Computed values

[r2SCAN] In6Sr2BaO12 (P-6): B_0 = 143 GPa
[PBEsol] Al5Rh4Ir (P4/mmm): B_0 = 220 GPa
[r2SCAN] Fe9Mo2Hf (R-3m): B_0 = 184 GPa
[r2SCAN] RhCu8B8C31N32 (P1): B_0 = 55 GPa
[r2SCAN] Pd3NiTi2HfAs4 (Pm): B_0 = 140 GPa
[r2SCAN] ordered Sc2In0.5Al0.5 (P-6m2): B_0 = 72 GPa
[EAM (force field)] Au2Ag3 (I4/mmm): B_0 = 121 GPa
[PBEsol] RhCo3Ni2 (Amm2): B_0 = 240 GPa
[PBEsol] K2HgCl4 (C2/m): B_0 = 19 GPa
[PET-OMAD-S (machine-learned potential)] SnPbYI7 (Cm): B_0 = 11 GPa
[r2SCAN] AlIrRhFe (F-43m): B_0 = 229 GPa
[r2SCAN] Ti5VIr6 (Immm): B_0 = 245 GPa